Calculated properties

With r2SCAN, we obtain for a self-trapped hole in Bi2MgO4 (C2/m) a self-trapping energy E_ST of 0.36 eV, a height of the level above the top of the valence band of 1.22 eV and a structural distortion energy ΔE_dist of 0.86 eV.
Measurements on ZrI2 (P21/m) find a band gap of 0.1 eV (α (β-MoTe2 type), approximate, electrical). With HSE12, we obtain for α-ZrI2 (P21/m) a calculated bandgap of 0.85 eV.
Calculations on the hydrogen interstitial next to the hydrogen interstitial in zinc-blende ZnS with HSE06 yield a metastable E(2+/1+) - E_VBM of 2.37 eV and a metastable E_CBM - E(2+/1+) of 1.00 eV.
Calculations on Mg6AlSn (Amm2) with r2SCAN yield an average QTAIM charge of Mg of 1.20 e, an average QTAIM charge of Al of -2.37 e and an average QTAIM charge of Sn of -2.63 e.
With PBEsol, we obtain for SrAg9Zn2 (I41/amd, tetragonal) a density of 8.96 g/cm3, an energy above the convex hull of competing phases of 10 meV atom⁻¹ and a DOS at E_F of 0.29 per eV per atom.
With r²SCAN+rVV10, we obtain for RbAuGeS3 (C2/m, monoclinic) a principal EFG component V_zz at the Rb site of 4.14 ×10²¹ V/m², a Rb-site field-gradient asymmetry parameter of 0.11, a magnitude of the Rb quadrupole coupling constant of 13.4 MHz, a highest zero-field quadrupole resonance frequency of the Rb nuclei of 6.70 MHz, a principal EFG component V_zz at the Ge site of 7.00 ×10²¹ V/m² and a Ge-site field-gradient asymmetry parameter of 0.98.
Calculations on YZrFe4Si4 (P4/mmm, tetragonal) with r2SCAN yield an average on-site plus induced spin moment μ_s per Fe of 2.51 Bohr magnetons.
With r²SCAN+rVV10, we obtain for ZnBeTe2 (Pmc21, orthorhombic) (T = 600 K) a lattice thermal conductivity along the a axis of 8.3 W/mK, a lattice thermal conductivity along the b axis of 7.1 W/mK and a lattice thermal conductivity along the c axis of 6.8 W/mK.
With DD-RSH-CAM, we obtain for Li on Sr's site in alpha-SrSiO3 (C2/c) (site 8f at 0.09 0.24 0.5) (remark: further charges may be stable) an E(0/1−) - E_VBM of 2.90 eV and an E_CBM - E(0/1−) of 6.04 eV.
Calculations on orthorhombic Nd2TiO5 with r2SCAN yield an average self-force constant of Nd of 211 N/m, an average self-force constant of Ti of 463 N/m and an average self-force constant of O of 185 N/m.
Calculations on SmPt2Si2 (P4/nmm, tetragonal) with r2SCAN yield a Sm 5d PDOS at E_F (states/eV/Sm atom) of 0.68, a Pt 5d PDOS at E_F (states/eV/Pt atom) of 0.32 and a Si 3p PDOS at E_F (states/eV/Si atom) of 0.33.
Calculations on C6H8N2S4 (P21/c, monoclinic) with r²SCAN+rVV10 shifted to the HSE06 gap yield a refractive index n for 589 nm light polarised almost normal to the a–b plane of 1.90, a refractive index at 589 nm for light polarized at 3° to a of 2.06 and a b-axis refractive index at 589 nm of 2.17.
With HSE06+SOC, we obtain for Al2GeTe (I-42d, tetragonal) a thermoelectric power of the undoped crystal at 900 K of -131 μV K⁻¹.
Calculations on YPdP (P63/mmc, hexagonal) with HISS yield a min. optical phonon freq. at Γ (imag. as negative) of 53.39 cm⁻¹.
Calculations on pabstite (BaSnSi3O9) with r2SCAN yield a first moment of the normalized barium partial phonon density of states of 85 cm⁻¹, a first moment of the normalized tin partial phonon density of states of 219 cm⁻¹, a first moment of the normalized silicon partial phonon density of states of 597 cm⁻¹ and a first moment of the normalized oxygen partial phonon density of states of 509 cm⁻¹.
Calculations on the hydrogen interstitial in KAuS5 (Ibam, orthorhombic) with r²SCAN with HSE06 band edges yield a ZPL position for hole capture by a center of charge -1 of 1.36 eV, a d_FC (hole capture, initial charge state -1) of 0.29 eV, a photoluminescence peak energy for radiative recombination of a valence-band hole with the defect in charge state -1 of 1.07 eV and a luminescence band width at 300 K for capture of a hole by the defect with charge -1 of 0.37 eV.
Calculations on Li3HfV2Se6 (C2/m, monoclinic) with r2SCAN yield a total magnetic moment per atom of 0.00 μB/atom.
Calculations on rhombohedral K2Sn2O3 with the study of doping limits (r²SCAN+rVV10, against HSE06's band edges) yield an E_F − E_V at the p-type doping limit of -0.74 eV and an n-type doping limit below the conduction band minimum of -0.02 eV.
With r2SCAN, we obtain for Sr2MgWO6 (P-1, triclinic) a min. optical phonon freq. at Γ (imag. as negative) of 26.40 cm⁻¹.
With PET-OMat-S (machine-learned potential), we obtain for Nb4C3 (R3m) an average volume per atom of 12.7 Å^3/atom.
With r2SCAN, we obtain for CrPd12Sn3 (P4/mmm, tetragonal) a closest Cr–Pd contact distance of 2.75 Å, a minimum Pd–Pd interatomic distance of 2.75 Å and a closest Pd–Sn contact distance of 2.82 Å.
Calculations on interstitial H in amorphous LaAlO3 with HSE06 (remark: this method missed its lab check; a learned potential made the glass) yield a σ[ε_vert(0→+1) − E_VBM] over sites of 0.25 eV and a σ[ε_vert(-1→0) − E_VBM] over sites of 0.24 eV.
With r²SCAN with spin-orbit coupling, we obtain for K2Te (Fm-3m, cubic) (at the r2SCAN+rVV10 geometry) a calculated bandgap of 2.44 eV.
With r2SCAN, we obtain for LiNbO3-type MgSnO3 an electron effective mass m_n* (density of states) of 0.33 m₀, an effective density of states at the conduction band edge at 300 K of 4.7e+18 cm⁻³, an energy separation between the two lowest conduction bands of 3.85 eV, a hole effective mass m_h* of 3.0 m₀, a valence-band density-of-states effective mass of 9.3 m₀ and a N_V (300 K) of 7.2e+20 cm⁻³.
With rVV10, we obtain for GaSb3STe5 (R3m, rhombohedral) (under an applied pressure of 2 GPa) an average volume per atom of 29.5 Å^3/atom.
Calculations on Y3NiIr (C2/m, monoclinic) with r2SCAN yield an enthalpy of formation of -0.58 eV per atom.
With PBEsol, we obtain for In2Ga2NAs3 (P3m1, trigonal) an average volume per atom of 22.4 Å^3/atom.
Calculations on Sc6Cu5Ga (Cmmm) with r2SCAN yield a Re ε_r at 633 nm wavelength of -0.76 and an imaginary dielectric function ε_2(633 nm) of 9.3.
Calculations on B2 NiIn(110) surface (NiIn termination above NiIn) with r2SCAN yield a surface energy per unit area of 1.02 J/m2.
Measurements on Ba3GeO5 (tetragonal) find a density of 5.79 g/cm³. Calculations on Ba3GeO5 (I4/mcm, tetragonal) with r2SCAN yield a G-modulus of 39.3 GPa, a Young's modulus (Y) of 101 GPa, a negative ratio of transverse to axial strain of 0.28, a density of 6.02 g/cm3, a bulk modulus of elasticity of 77.2 GPa and a universal anisotropy index (5G_V/G_R + K_V/K_R − 6) of 0.41.
Calculations on zinc on the tellurium site in hexagonal ZnTe (P63mc, hexagonal) (in the growth regime where the defect forms most readily) with r²SCAN+rVV10 with HSE06 band edges yield a defect formation energy at the valence band maximum (q = -4) of 10.94 eV.
Calculations on BaSrZnSi (R3m, rhombohedral) with PET-OMat-S (machine-learned potential) (remark: without LO-TO splitting) yield an ω_max(Γ) of 276 cm⁻¹.